Simulation summary

Br1 H1 I1 Pr1 [P$\bar{3}$m1]; r2SCAN+rVV10; conventional cell volume: 213.8 Å³; number of formula units Z: 2; volume per atom: 26.73 Å³
Hg3 Ni6 Ta1 V2 [Cmmm]; HSE06 hybrid DFT; conventional cell volume (Z = 2): 335.8 Å³; volume per atom: 13.99 Å³
Ca1 Hf2 Ir2 [I4/mmm]; r2SCAN-L; conventional cell volume: 220.9 Å³; number of formula units Z: 2
Be4 C4 Hf1 Ta1 [P$\bar{3}$m1]; r2SCAN meta-GGA; conventional cell volume: 176.6 Å³; number of atoms in the cell: 20
β-Ni(OH)$_{2}$; r2SCAN+U+rVV10; conventional cell volume (Z = 1): 37.80 Å³
beta-LaSc$_{3}$B$_{4}$O$_{12}$ [R32]; DFT (PBEsol); conventional cell volume (hexagonal axes): 661.8 Å³; number of atoms in the cell: 60; volume per atom: 11.03 Å³
S4 V1 Zr1 [P2/m]; rVV10; conventional cell volume: 122.3 Å³; number of formula units Z: 1
Ag4 Al2 Sc1 Ti1 [P4/mmm]; DFT (PBEsol); conventional cell volume (8 atoms): 133.2 Å³
Se1 Zr1 [Cmcm]; rev-vdW-DF2; conventional cell volume (8 atoms): 158.3 Å³
Cd1 O6 Rb2 S1 Se1 [R3m]; DFT (PBEsol); conventional cell volume (hexagonal axes, 33 atoms): 542.8 Å³; volume per atom: 16.45 Å³
Mn1 Nd1 Si2 [Cmcm]; r2SCAN meta-GGA; conventional cell volume (16 atoms): 296.5 Å³
In4SiGeS2Te4 [Amm2]; PET-OMAD-S (machine-learned potential); conventional cell volume: 606.4 Å³; number of formula units Z: 2; volume per atom: 25.26 Å³